Formula & Symmetry & Case & Theory & Remark & Result \\
\hline
hexagonal Sr$_{2}$AuGa$_{3}$ & P$\bar{6}$m2 & - & r2SCAN & - & plasma frequency 4.23 eV; rms Fermi velocity 5.12 ×10⁵ m/s; resistivity times mean free path 16.6 ×10⁻¹⁶ Ω m²; lowest plasma frequency 2.76 eV; highest plasma frequency 4.80 eV; resistivity times mean free path along best axis 13.9 ×10⁻¹⁶ Ω m² \\
trigonal CaInGaF$_{6}$ & P312 & - & r2SCAN & - & electron Frohlich coupling 6.09; hole Frohlich coupling 10.1; mean longitudinal polar phonon 29 meV \\
gallium(III) arsenide (GaAs) & - & defect pair of a copper substitutional on gallium and a selenium substitutional on arsenic (CuGa–SeAs) & r2SCAN & - & binding energy (positive if they attract) (Cu_Ga(-1) + Se_As(+1) → Cu_Ga–Se_As(0)) 0.60 eV; binding energy (positive if they attract) (Cu_Ga(-2) + Se_As(+1) → Cu_Ga–Se_As(-1)) 0.84 eV \\
monoclinic Li$_{4}$Sr$_{3}$Sn$_{2}$N$_{6}$ & C2/m & - & r2SCAN & - & distance to the next valence band 0.09 eV \\
MgCd2Zn3Te6 & P3m1 & - & PBEsol & - & hole mass (harmonic mean over directions) 0.234 m_e \\
orthorhombic W$_{2}$IrB$_{2}$ & Immm & - & r2SCAN & - & bulk modulus 355 GPa \\
monoclinic RuAsTe & P2$_{1}$/c & at 600 kelvin & r2SCAN & - & lattice thermal conductivity 11 W/(m K); isotopically pure lattice thermal conductivity 11 W/(m K); lattice thermal conductivity in 100 nm grains 7.1 W/(m K); lattice thermal diffusivity 5.4 mm²/s; isochoric heat capacity 2.04 MJ/(m³ K); heat capacity weighted anharmonic linewidth percent of frequency 0.48 \\
cubic disodium oxide (Na$_{2}$O) & Fm$\bar{3}$m & - & HSE06+BSE & - & binding energy of the lowest direct exciton 0.728 eV; energy of the lowest bright exciton 2.816 eV; refractive index at 589 nm with excitons 2.130 \\
C40H28MnN2O6 & P-1 & - & r²SCAN+rVV10 & - & field gradient Vzz (N) -8.11 ×10²¹ V/m²; field gradient's asymmetry (N) 0.26; quadrupole coupling size (N) 4.01 MHz; highest NQR line (N) 3.27 MHz; field gradient Vzz (Mn) -5.75 ×10²¹ V/m²; field gradient's asymmetry (Mn) 0.27 \\
orthorhombic Ni$_{12}$AlB$_{5}$ & Immm & - & r2SCAN & - & energy of formation -0.29 eV per atom \\
orthorhombic Th$_{2}$ZnGa$_{3}$ & Fmmm & wavelength: 633, thickness: 10 & r²SCAN, for the best-conducting or the mean polarisation & above a zero of ε1 at 0.66 eV that is too damped to count & energy of the lowest plasmon for the best-conducting or the mean polarisation 14.09 eV \\
CsYAgTe3 & Cmcm & (110) surface & r²SCAN+rVV10 & - & surface energy 0.38 J/m² \\